r2SCAN+D4 gives Ga4HfSe6 (#166) a magnetic moment of 0.00 μB/formula unit. r²SCAN gives Pd3Zn10 (#8) a magnetic moment of 0.00 μB/formula unit. r²SCAN gives ThUSe2 (P4/mmm) a magnetic moment of 0.00 μB/formula unit. PBEsol0 predicts that RbCrS2 (#160) (remark: another spin order may be lower) has a magnetic moment of 3.0 μB/formula unit. r2SCAN+SOC predicts that TiNbF6 (Fm-3m) (remark: doubtful) has a total magnetic moment of 0.16 μB/formula unit. r²SCAN predicts that Y12Co5Sn (Immm) has a total magnetic moment of 0.00 μB/formula unit. r2SCAN+rVV10 predicts that Cs2CdO2 (#139) has a net moment m per formula unit of 0.00 Bohr magnetons. r²SCAN gives Sc2MnOs (#225) a total magnetic moment of 0.00 μB per formula unit. PBEsol+U+SOC gives ZnIrF6 (#148) a magnetic moment of 0.03 μB per formula unit. r2SCAN+rVV10 predicts that RbMo3Se3 (#176) has a net moment per formula unit of 0.00 μB. r²SCAN predicts that NbCoCu (Imma) (remark: another spin order may be lower) has a net magnetic moment of 2.21 μB/formula unit. r²SCAN gives NiPtGe (#62) a magnetic moment of 0.00 μB per formula unit. r2SCAN+rVV10 gives BiScSe3 (#62) a magnetic moment of 0.00 μB per formula unit. r2SCAN+rVV10 gives CsVO3 (#57) a magnetic moment of 0.00 μB per formula unit. r²SCAN gives SrMnZnSb (P4/nmm) (remark: not the ground state) a total spin moment per formula unit of 3.26 μB. r2SCAN0 predicts that BaPd7ClF15 (#146) has a magnetic moment of 2.00 μB/formula unit.